Calculated properties

1. Li9Al4 (P-1): PET-OMat-S (machine-learned potential) conventional cell volume (Z = 1) 214.4 Å³, volume per atom 16.50 Å³
2. danburite (CaSi2B2O8): DFT (LDA) conventional cell volume (52 atoms) 526.8 Å³
3. ScCoRhSn (Pmmm): r2SCAN+rVV10 conventional cell volume 62.94 Å³, number of atoms in the cell 4, volume per atom 15.74 Å³
4. Cs3YBiSb (Pbcm): DFT-r2SCAN conventional cell volume (24 atoms) 1257 Å³
5. Fe5Al3 (Cmmm): MEAM (force field) conventional cell volume (16 atoms) 195.8 Å³
6. GeSn4 (R-3m): GFN1-xTB (tight binding) conventional cell volume (hexagonal axes) 955.0 Å³, number of formula units Z 6
7. KNa2GaH6 (Fm-3m): PET-OMAD-S (machine-learned potential) conventional cell volume (40 atoms) 572.4 Å³
8. ScAg8Zn2 (C2/m): DFT-r2SCAN conventional cell volume 372.5 Å³, number of formula units Z 2
9. KVO2Cl (P21/m): r2SCAN+U conventional cell volume (Z = 2) 210.8 Å³
10. Pt3AgCu4 (Pmm2): DFT-r2SCAN conventional cell volume 110.1 Å³, number of atoms in the cell 8
11. GaF3 (R-3c): HSE06+D3 conventional cell volume (hexagonal axes) 279.4 Å³, number of formula units Z 6
12. tetragonal AgInSe2: SevenNet-l3i5 (machine-learned potential) conventional cell volume 464.7 Å³, number of atoms in the cell 16, volume per atom 29.04 Å³